Simulation summary

| Crystal | Symmetry | Theory | Remark | Total magnetic moment [μB per formula unit] |
|---|---|---|---|---|
| PaHfTc2 | Fm-3m | r2SCAN+rVV10 | - | 0.00 |
| Fe2Ni3 | P-3m1 | WC | another spin order may be lower | 7.04 |